Crystal	Space group	Theory	Remark	Result
Ca₃Ni₈Ga	R3m	r2SCAN meta-GGA	-	net magnetic moment 0.10 μB per atom
Mg₂SCl₂	P3̄m1	r2SCAN meta-GGA	-	density 2.40 g/cm³; energy above competing phases 2 meV/atom; cohesive energy 3.75 eV/atom
ordered SrIn₁.₅Al₀.₅	P3m1	r2SCAN meta-GGA	-	width of hyperbolic range 0.00 eV; mean interband ε2 from 800 to 2500 nm 15
KCr3S5	C2/m	r2SCAN meta-GGA	-	net magnetic moment 0.00 μB per atom
Zr₂FePdBi₂	I4̄2d	r2SCAN meta-GGA	-	largest shear thickness coupling k2 9.7 %; largest clamped film e31f 1.90 C/m²; largest harvesting figure 11.2 GPa
erbium niobate (ErNbO₄)	C2/c	HSE06 hybrid DFT	4f levels left out	calculated band gap 5.23 eV
YMn₃O₅	R3̄m	HSE06 hybrid DFT	-	calculated least direct gap 1.83 eV
Zr7Rh2Pt2	Imm2	r2SCAN meta-GGA	-	field gradient Vzz (Rh) 13.0 ×10²¹ V/m²; field gradient's asymmetry (Rh) 0.60